| Formula | Space group | Theory | Result |
|---|---|---|---|
| Ta2SiO7 | Cmmm | r2SCAN+rVV10 | unit cell volume 228.2 Å³; number of formula units Z 2 |
| NbS2H | R3m | r2SCAN+D3(BJ) | unit cell volume (hexagonal axes, Z = 3) 179.1 Å³ |
| tetragonal CuPtS2 | P42/mmc | r2SCAN+rVV10 | unit cell volume (Z = 2) 142.6 Å³ |
| ZnCoP2S6 | P21 | r2SCAN+rVV10 | unit cell volume 387.6 Å³; number of formula units Z 2; volume per atom 19.38 Å³ |
| monoclinic barium digermanate | C2/m | r²SCAN | unit cell volume (Z = 4) 399.0 Å³; volume per atom 12.47 Å³ |
| AgCuSe4 | P2/c | r²SCAN | unit cell volume 269.2 Å³; number of atoms in the cell 12 |
| BaSr5O6 | C2/m | r2SCAN+rVV10 | unit cell volume (Z = 2) 423.4 Å³ |
| tetragonal Cs2AgSnBr4Cl2 | I4/mmm | r²SCAN | unit cell volume (20 atoms) 659.4 Å³ |